tetragonal SrAsSe2F (P4/nmm) was studied in r2SCAN+rVV10, where its electron DOS effective mass equals 2.9 m0, its 300 K effective density of conduction-band states N_C equals 1.2e+20 cm⁻³, its energy separation to the next conduction band equals 0.00 eV, its hole effective mass m_h* equals 0.098 m0, its m_h* (DOS) equals 0.73 m0 and its effective density of states at the valence band edge at 300 K equals 1.6e+19 cm⁻³.
monoclinic C10H10Na2O8S2 (P21/c) was studied in r2SCAN+rVV10, where its electron DOS effective mass equals 9.7 m0, its 300 K effective density of conduction-band states N_C equals 7.6e+20 cm⁻³, its energy separation to the next conduction band equals 0.00 eV, its hole effective mass m_h* equals 4.8 m0, its m_h* (DOS) equals 11 m0 and its effective density of states at the valence band edge at 300 K equals 9.1e+20 cm⁻³.
monoclinic NiCl2·4H2O (P21/c) was studied in r2SCAN+U+rVV10, where its electron DOS effective mass equals 28 m0, its 300 K effective density of conduction-band states N_C equals 3.7e+21 cm⁻³, its energy of the next same-spin conduction band above the lowest conduction band equals 0.00 eV, its hole effective mass m_h* equals 36 m0, its m_h* (DOS) equals 17 m0 and its effective density of states at the valence band edge at 300 K equals 1.8e+21 cm⁻³.
monoclinic BaBiBS4 (P21/m) was studied in r2SCAN meta-GGA, where its electron DOS effective mass equals 1.5 m0, its 300 K effective density of conduction-band states N_C equals 4.7e+19 cm⁻³, its energy separation to the next conduction band equals 0.21 eV, its hole effective mass m_h* equals 1.4 m0, its m_h* (DOS) equals 2.3 m0 and its effective density of states at the valence band edge at 300 K equals 8.9e+19 cm⁻³.
Within r2SCAN+U, Li4CoCr3O8 (P2/m) is found to have an electron DOS effective mass of 5.7 m0, a 300 K effective density of conduction-band states N_C of 3.4e+20 cm⁻³, an energy of the next same-spin conduction band above the lowest conduction band of 0.03 eV, a hole effective mass m_h* of 8.1 m0, a m_h* (DOS) of 6.0 m0 and an effective density of states at the valence band edge at 300 K of 3.7e+20 cm⁻³.
Al2O3 (C2/m) was studied in r2SCAN meta-GGA, where its electron DOS effective mass equals 0.43 m0, its 300 K effective density of conduction-band states N_C equals 7.1e+18 cm⁻³, its energy separation to the next conduction band equals 2.71 eV, its hole effective mass m_h* equals 2.2 m0, its m_h* (DOS) equals 4.0 m0 and its effective density of states at the valence band edge at 300 K equals 2e+20 cm⁻³.
Within r2SCAN+rVV10, monoclinic BaWS4 (P21/c) is found to have an electron DOS effective mass of 2.7 m0, a 300 K effective density of conduction-band states N_C of 1.1e+20 cm⁻³, an energy separation to the next conduction band of 0.01 eV, a hole effective mass m_h* of 1.7 m0, a m_h* (DOS) of 1.9 m0 and an effective density of states at the valence band edge at 300 K of 6.6e+19 cm⁻³.
Within r2SCAN+U, YFe2O4 (P-1) is found to have an electron DOS effective mass of 22 m0, a 300 K effective density of conduction-band states N_C of 2.6e+21 cm⁻³, an energy of the next same-spin conduction band above the lowest conduction band of 0.12 eV, a hole effective mass m_h* of 28 m0, a m_h* (DOS) of 19 m0 and an effective density of states at the valence band edge at 300 K of 2.1e+21 cm⁻³.
Within r2SCAN meta-GGA, Na3Cd2RuO6 (C2/m) is found to have an electron DOS effective mass of 8.1 m0, a 300 K effective density of conduction-band states N_C of 5.8e+20 cm⁻³, an energy of the next same-spin conduction band above the lowest conduction band of 0.12 eV, a hole effective mass m_h* of 5.2 m0, a m_h* (DOS) of 9.6 m0 and an effective density of states at the valence band edge at 300 K of 7.4e+20 cm⁻³.
Within r2SCAN meta-GGA, orthorhombic Li2H2Te (Immm) is found to have an electron DOS effective mass of 0.73 m0, a 300 K effective density of conduction-band states N_C of 1.6e+19 cm⁻³, an energy separation to the next conduction band of 0.96 eV, a hole effective mass m_h* of 1.0 m0, a m_h* (DOS) of 1.4 m0 and an effective density of states at the valence band edge at 300 K of 4.2e+19 cm⁻³.
monoclinic Li5V2N5 (C2/m) was studied in r2SCAN meta-GGA, where its electron DOS effective mass equals 4.6 m0, its 300 K effective density of conduction-band states N_C equals 2.5e+20 cm⁻³, its energy separation to the next conduction band equals 0.11 eV, its hole effective mass m_h* equals 1.2 m0, its m_h* (DOS) equals 3.1 m0 and its effective density of states at the valence band edge at 300 K equals 1.4e+20 cm⁻³.
orthorhombic Mg2HF3 (Amm2) was studied in r2SCAN meta-GGA, where its electron DOS effective mass equals 0.76 m0, its 300 K effective density of conduction-band states N_C equals 1.7e+19 cm⁻³, its energy separation to the next conduction band equals 3.85 eV, its hole effective mass m_h* equals 1.7 m0, its m_h* (DOS) equals 2.1 m0 and its effective density of states at the valence band edge at 300 K equals 7.9e+19 cm⁻³.
monoclinic YCuMgTe3 (P21/m) was studied in r2SCAN+rVV10, where its electron DOS effective mass equals 0.52 m0, its 300 K effective density of conduction-band states N_C equals 9.4e+18 cm⁻³, its energy separation to the next conduction band equals 0.26 eV, its hole effective mass m_h* equals 0.38 m0, its m_h* (DOS) equals 0.73 m0 and its effective density of states at the valence band edge at 300 K equals 1.6e+19 cm⁻³.
Within r2SCAN+U, monoclinic NaUSiO5 (C2/c) is found to have an electron DOS effective mass of 10 m0, a 300 K effective density of conduction-band states N_C of 8.1e+20 cm⁻³, an energy of the next same-spin conduction band above the lowest conduction band of 0.04 eV, a m_h* (DOS) of 46 m0, an effective density of states at the valence band edge at 300 K of 7.7e+21 cm⁻³ and a splitting between the top valence band and the next same-spin band of 1.02 eV.
Within r2SCAN+U+rVV10, Fe2TcCl8 (C2/m) is found to have an electron DOS effective mass of 10 m0, a 300 K effective density of conduction-band states N_C of 8.5e+20 cm⁻³, an energy of the next same-spin conduction band above the lowest conduction band of 0.02 eV, a hole effective mass m_h* of 11 m0, a m_h* (DOS) of 9.6 m0 and an effective density of states at the valence band edge at 300 K of 7.4e+20 cm⁻³.
Within r2SCAN meta-GGA, trigonal Cs2PdIrO6 (P-3m1) is found to have an electron DOS effective mass of 13 m0, a 300 K effective density of conduction-band states N_C of 1.2e+21 cm⁻³, an energy of the next same-spin conduction band above the lowest conduction band of 0.00 eV, a hole effective mass m_h* of 5.2 m0, a m_h* (DOS) of 7.2 m0 and an effective density of states at the valence band edge at 300 K of 4.9e+20 cm⁻³.